DFT results

Cd2AuAlS4 (space group I-42m, tetragonal) / r²SCAN / cell volume V 368.5 Å³ / number of formula units Z 2
Lu3AlC2F4 (space group Cm, monoclinic) / GGA-PBEsol (remark: doubtful: two programs disagree under PBEsol) / cell volume V 263.7 Å³ / number of formula units Z 2 / volume per atom 13.19 Å³
Mo2IrCu (space group Pmm2) / PET-OMAD-S (machine-learned potential) / cell volume V (4 atoms) 55.99 Å³
ScSi2 (space group Cmcm, orthorhombic) / r²SCAN+D3(BJ) / cell volume V (12 atoms) 197.3 Å³ / volume per atom 16.44 Å³
Cs2PdSe2 (space group Immm, orthorhombic) / r²SCAN / cell volume V (Z = 2) 327.6 Å³
Li3AlGa2O6 (space group P-31m) / HSE / cell volume V (12 atoms) 104.8 Å³
CoTiF6 (space group R-3, rhombohedral) / r²SCAN+U / cell volume V (hexagonal axes) 313.9 Å³ / number of formula units Z 3
MoNi (space group P2_1/m, monoclinic) / r²SCAN / cell volume V (Z = 2) 51.52 Å³
YLuO3 (space group P3m1, trigonal) / PET-OMat-S (machine-learned potential) / cell volume V (5 atoms) 66.06 Å³
Cs2TlSb (space group Fm-3m, cubic) / HSE / cell volume V (Z = 4) 730.9 Å³
Sc2RuIr (space group Fm-3m, cubic) / rev-vdW-DF2 / cell volume V 261.2 Å³ / number of formula units Z 4
titanite-type CaGe2O5 (space group C2/c, monoclinic) / r²SCAN+rVV10 / cell volume V 361.0 Å³ / number of atoms in the cell 32